We ran DFT (PBEsol) on In2GaAs3 (#119) and found that its unit cell volume (12 atoms) is 316.0 Å³.
When CsKTe (#216) is calculated with r2SCAN meta-GGA, the unit cell volume (12 atoms) is 643.9 Å³.
We ran r2SCAN meta-GGA on La3PbC (Pm-3m) and found that its unit cell volume (Z = 1) is 143.8 Å³.
We ran r2SCAN+U on K2PuNb3O12 (#166) and found that its unit cell volume (hexagonal axes) is 878.0 Å³ and its number of atoms in the cell is 54.
When SbB2NAs2 (#44) is calculated with r2SCAN meta-GGA, the unit cell volume (Z = 2) is 183.0 Å³.
When Cs5CoSeO2 (#123) is calculated with LDA+U, the cell volume (9 atoms) is 297.9 Å³.
When Cs2UBr6 (#225) is calculated with DFT (PBEsol), the unit cell volume (36 atoms) is 1333 Å³.
We ran DFT (PBEsol) on Nb6IrAu (#200) and found that its volume of the unit cell (Z = 1) is 135.9 Å³ and its volume per atom is 16.99 Å³.
We ran r2SCAN+rVV10 on Hg2CdSe2S (Cmc21) and found that its unit cell volume is 663.1 Å³ and its number of atoms in the cell is 24.
We ran r2SCAN meta-GGA on Ag2SiO3 (#36) and found that its volume of the conventional unit cell is 322.3 Å³ and its number of atoms in the cell is 24.
We ran r2SCAN+U on Rb3AgPu2O9 (#164) and found that its cell volume V is 238.2 Å³ and its number of atoms in the cell is 15.
When ZrVRu2 (#123) is calculated with HSE06 hybrid DFT, the unit cell volume is 60.62 Å³ and the number of formula units Z is 1.
When NaMoF4 (P21/c) is calculated with r2SCAN meta-GGA, the unit cell volume (Z = 2) is 167.8 Å³ and the volume per atom is 13.98 Å³.
We ran PET-MAD-S 1.6 (machine-learned potential) on Cd2Hg3SeTe4 (Imm2) and found that its conventional cell volume (20 atoms) is 683.6 Å³.
When Y2NiRh4B4 (#69) is calculated with r2SCAN meta-GGA, the cell volume (Z = 4) is 570.2 Å³.
We ran PET-MAD-S 1.6 (machine-learned potential) on SnSi4C3Ge2 (#156) and found that its unit cell volume is 153.3 Å³ and its number of atoms in the cell is 10.